Computed values

Task: estimate the r2SCAN+U result for rutile molybdenum dioxide.
Answer: 11 component of the elastic stiffness tensor in Voigt notation 295 GPa, 12 component of the elastic stiffness tensor in Voigt notation 221 GPa, 13 component of the elastic stiffness tensor in Voigt notation 180 GPa, 33 component of the elastic stiffness tensor in Voigt notation 481 GPa, 44 component of the elastic stiffness tensor in Voigt notation 96.9 GPa and 66 component of the elastic stiffness tensor in Voigt notation 226 GPa

Task: estimate the r2SCAN result for La2Cu4ZnGe3 [P-4m2].
Answer: plasma frequency 4.45 eV, rms band velocity at the Fermi level 5.86 ×10⁵ m/s, ρ0 × λ 15.6 ×10⁻¹⁶ Ω m², smallest principal plasma frequency 3.69 eV, highest plasma frequency ωp in any direction 4.78 eV and figure of merit ρλ along the optimal transport axis 13.4 ×10⁻¹⁶ Ω m²

Q: What does r2SCAN shifted to the HSE06 gap give for CuScF5 [C2/c]?
A: The refractive index along the b axis at 589 nm is 1.47, the RI at 589 nm (28° from the c axis) is 1.51 and the refractive index at 589 nm for light polarized at 49° to a is 1.52.

Task: estimate the r2SCAN+U and HSE06 result for Fe11O12 [P-1].
Answer: largest ωLO among the polar modes 607 cm-1

Task: estimate the r2SCAN with HSE06 band edges result for Mg on the Al site (MgAl) in CuMg2AlSe4 [I-42m] (remark: further charges may be stable).
Answer: number of unpaired electrons (q = 0) 1 and number of unpaired electrons (q = -1) 0.00

Q: What does r2SCAN with HSE06 band edges give for H in an interstitial position (H_i) in orthorhombic zinc monoarsenide?
A: The charge-state transition level (1-/1+) referenced to the VBM is 0.59 eV and the charge-state transition level (1-/1+) under the CBM is 0.31 eV.

Q: What does r2SCAN+rVV10 give for C3H6BrLiN2 [P21/c]?
A: The hole eff. mass (b direction) is 1.9 m0, the hole effective mass at 4° from the normal to the bc plane is 4.7 m0 and the effective mass of holes at 4° to the c-axis is 7.2 m0.

Q: What does r2SCAN shifted to the HSE06 gap+SOC give for PbBAsS4 [P21]?
A: The calculated energy difference ΔE (absorption onset minus band gap) is 0.01 eV, the direct absorption onset at α = 10 μm⁻¹ is 2.86 eV, the α at 589 nm (direct transitions only) is 0.00 per μm and the limiting efficiency of a 0.5-micrometre-thick solar cell based on the direct absorption spectrum is 12.2 %.

Task: estimate the r2SCAN result for MgPtZn [Cmcm].
Answer: color coordinate L* 87, redness (a*) 1, b* value 11 and colour coordinate C* (CIELAB) 11

Task: estimate the r2SCAN+rVV10 result for La4SbS3 [Pmmm].
Answer: shear modulus of elasticity 40.9 GPa, elastic modulus 104 GPa, Poisson's ratio σ 0.27, ρ_calc 5.79 g/cm^3, inverse volume compressibility 76.2 GPa and universal elastic anisotropy (AU) 2.0

Task: estimate the r2SCAN result for Mg5Au3 [I4/mcm].
Answer: spectral width of the hyperbolic regime 0.00 eV and absorptive part ε2 of the interband dielectric function averaged from 800 to 2500 nm 69

Task: estimate the PBEsol result for Au2Cu [Cmcm].
Answer: lattice constant a 3.652 Å, ρ_calc 16.61 g/cm^3, average nearest-neighbor distance 2.668 Å and average bond length from Cu to its 12 closest atoms 2.778 Å

Task: estimate the r2SCAN result for Ca3Ir2Zn9 [Immm].
Answer: unscreened plasma energy of the conduction electrons 3.78 eV, minimum unscreened plasma energy over polarizations 2.77 eV, lowest plasmon energy 13.27 eV, plasmonic figure of merit −ε′/ε″ at 633 nm 0.65, opaque-surface solar absorptance α_sol 33 % and visible light transmission (VLT) through a 10 nm film 30 %

Q: What does r2SCAN give for ScPtGaSi [Amm2]?
A: The D(EF) is 0.27 per eV per atom.

Task: estimate the r2SCAN+rVV10 with HSE06 band edges result for F-43m GaN(110) on Ia-3 Y2O3(110).
Answer: valence band offset of GaN with respect to Y2O3 1.50 eV and conduction band offset of GaN with respect to Y2O3 -1.18 eV

Task: estimate the r2SCAN+rVV10 result for Cs6Ho21S34Cl [C2/m].
Answer: 5p orbital population per Cs atom (occupied states) 6.0, cesium 5p band centre (filled states only, valence band top at zero) -7.37 eV, 5d orbital population per Ho atom (occupied states) 1.8, 3p orbital population per S atom (occupied states) 4.8, sulfur 3p band centre (filled states only, valence band top at zero) -1.75 eV and 3p orbital population per Cl atom (occupied states) 5.8